Calculated properties

Pd2AuGa (P4/mmm, No. 123) by DFT-r2SCAN → unit cell volume (4 atoms) 61.36 Å³
ScNb2Ru3 (P4/mmm) by DFT-r2SCAN → unit cell volume (Z = 1) 95.63 Å³